First-principles data

With r2SCAN+U, we obtain for CrGeO4 (C2/m) a unit-cell volume of 113.5 Å³ and a number of atoms in the cell of 12.
Calculations on MgZnSn2O6 (Imm2) with rigid-ion Morse (force field) (remark: doubtful: it relaxed to a cell whose proportions differ from the given one's by over 8%) yield a volume of the conventional unit cell of 333.7 Å³ and a number of atoms in the cell of 20.
With DFT-r2SCAN, we obtain for Mg₃HfPd₄ (I4/mmm, tetragonal) a cell volume of 263.4 Å³ and a number of formula units Z of 2.
Calculations on Mg₂Hg₂ZnS₅ (R3m, rhombohedral) with PET-OMat-S (machine-learned potential) yield a volume of the conventional unit cell (hexagonal axes) of 719.3 Å³ and a number of formula units Z of 3.
Calculations on RbBaBO₃ (C2/m, monoclinic) with OFR2 yield a unit cell volume (24 atoms) of 388.7 Å³ and a volume per atom of 16.19 Å³.
Calculations on BaSrTa₂O₆ (P4/mmm, tetragonal) with MACE-MPA-0 (machine-learned potential) yield a unit cell volume of 137.5 Å³, a number of formula units Z of 1 and a volume per atom of 13.75 Å³.
Calculations on silver chromium disulfide (R3m, rhombohedral) with DFT-PBEsol yield a cell volume (hexagonal axes) of 209.2 Å³, a number of atoms in the cell of 12 and a volume per atom of 17.43 Å³.
With DFT-r2SCAN, we obtain for Mn6GaSiC2 (Fm-3m) a unit cell volume of 487.6 Å³ and a number of formula units Z of 4.
With DFT-HSE06, we obtain for Ag₄Hg₂SiGeS₈ (Pm, monoclinic) a cell volume of 367.0 Å³, a number of atoms in the cell of 16 and a volume per atom of 22.93 Å³.
Calculations on Pb₂FeWO₆ (Fm3̄m, cubic) with DFT-PBEsol yield a cell volume V (Z = 4) of 500.6 Å³.
Calculations on Np₅PS₄ (I4/m, tetragonal) with DFT-r2SCAN yield a volume of the conventional unit cell (20 atoms) of 459.0 Å³.
Calculations on Mg₂BiI (P4/mmm, tetragonal) with DFT-r2SCAN yield a unit cell volume of 114.3 Å³ and a number of atoms in the cell of 4.
Calculations on MgMn4S4Te (I-4m2) with DFT-PBEsol yield a volume of the unit cell (20 atoms) of 454.4 Å³.
With DFT-PBEsol, we obtain for PtCu₅In₄ (P3m1, trigonal) a volume of the unit cell (Z = 1) of 168.7 Å³ and a volume per atom of 16.87 Å³.
With DFT-r2SCAN, we obtain for ZrRh (Pm-3m) a unit cell volume of 35.32 Å³ and a number of formula units Z of 1.
With DFT-PBEsol, we obtain for Pd₂InF₈ (C2/m, monoclinic) a conventional cell volume (22 atoms) of 305.8 Å³.